Simulation summary

Task: estimate the HSE06+SOC result for Sn3In2S7 in P21/m.
Answer: intrinsic σ/τ at 600 K 0.00034 ×10¹⁸ per Ω m s and intrinsic σ/τ at 900 K 0.015 ×10¹⁸ per Ω m s

Q: What does HSE06+SOC give for Mo3Se4S2 in P3m1?
A: The intrinsic σ/τ at 600 K is 0.0026 ×10¹⁸ per Ω m s and the intrinsic σ/τ at 900 K is 0.060 ×10¹⁸ per Ω m s.

Q: What does r2SCAN+SOC give for In2AuAgO4 in P-6m2 (remark: The undoped crystal's own electrons and holes change the coefficient by 10 μV/K or more up to 10²⁰ per cm³ at 300 K, up to 10²¹ at 600 K and up to 10²¹ at 900 K, and the second set's often at heavier doping and lower temperature too. Those values hang on the overlap, and on giving electrons and holes the same relaxation time. r2SCAN can close a real gap. HSE06 gives these bands a gap of 0.59 eV)?
A: The intrinsic electrical conductivity in the a direction divided by the relaxation time at 300 K is 7.3 ×10¹⁸ per Ω m s, the intrinsic electrical conductivity in the a direction divided by the relaxation time at 600 K is 12 ×10¹⁸ per Ω m s, the intrinsic electrical conductivity in the a direction divided by the relaxation time at 900 K is 17 ×10¹⁸ per Ω m s, the σcc/τ at zero doping and T = 300 K is 4.5 ×10¹⁸ per Ω m s, the σcc/τ at zero doping and T = 600 K is 7.8 ×10¹⁸ per Ω m s and the σcc/τ at zero doping and T = 900 K is 11 ×10¹⁸ per Ω m s.

Task: estimate the HSE06+SOC result for HgZnSe2 in Pna21.
Answer: intrinsic electrical conductivity in the a direction divided by the relaxation time at 600 K 0.00027 ×10¹⁸ per Ω m s, intrinsic electrical conductivity in the a direction divided by the relaxation time at 900 K 0.011 ×10¹⁸ per Ω m s, σb/τ (undoped, 900 K) 0.012 ×10¹⁸ per Ω m s, σcc/τ at zero doping and T = 600 K 0.00030 ×10¹⁸ per Ω m s and σcc/τ at zero doping and T = 900 K 0.013 ×10¹⁸ per Ω m s

Task: estimate the r2SCAN+SOC result for BeCu2SiS4 in I-42m.
Answer: intrinsic σ/τ at 900 K 0.00013 ×10¹⁸ per Ω m s

Q: What does HSE06+SOC give for B1 lead monotelluride?
A: The intrinsic σ/τ at 300 K is 0.046 ×10¹⁸ per Ω m s, the intrinsic σ/τ at 600 K is 0.92 ×10¹⁸ per Ω m s and the intrinsic σ/τ at 900 K is 3.7 ×10¹⁸ per Ω m s.